First-principles data

| crystal | symmetry | theory | remark | result |
|---|---|---|---|---|
| scheelite-type strontium molybdate | - | HSE06 | - | cell volume V (Z = 4) 354.2 Å³; volume per atom 14.76 Å³ |
| trigonal NbNaRbCl6 | P-31c | r²SCAN+rVV10 | - | cell volume V (18 atoms) 552.6 Å³ |
| cubic PbCo2Sc | Fm-3m | HSE06 | doubtful | cell volume V 274.4 Å³; number of atoms in the cell 16; volume per atom 17.15 Å³ |
| orthorhombic SrIn2O4 (strontium indate) | Pnma | r²SCAN | - | cell volume V (28 atoms) 372.1 Å³; volume per atom 13.29 Å³ |
| cubic Zr2SrBaO6 | Fm-3m | MACE-MPA-0 (machine-learned potential) | - | cell volume V 604.1 Å³; number of atoms in the cell 40 |
| orthorhombic beryllium silicon nitride | Pna21 | revPBE | - | cell volume V 137.6 Å³; number of atoms in the cell 16 |
| Fe6InGe6 | P6/mmm | PBE | - | cell volume V (13 atoms) 185.6 Å³ |
| InTaO2 | R-3m | PBE | doubtful: it relaxed to a cell whose proportions differ from the given one's by over 8% | cell volume V (hexagonal axes) 211.8 Å³; number of atoms in the cell 12; volume per atom 17.65 Å³ |
| orthorhombic MgSnO3 (magnesium metastannate) | Pnma | SevenNet-l3i5 (machine-learned potential) | - | cell volume V 228.3 Å³; number of formula units Z 4 |
| orthorhombic Pd3ZnO6 | Cmmm | r²SCAN | - | cell volume V 219.4 Å³; number of formula units Z 2 |
| rhombohedral SnIn2ZnO6 | R3 | HSE06 | - | cell volume V (hexagonal axes) 360.0 Å³; number of atoms in the cell 30 |
| monazite lanthanum chromate(V) | - | HSE06 | - | cell volume V (Z = 4) 329.0 Å³ |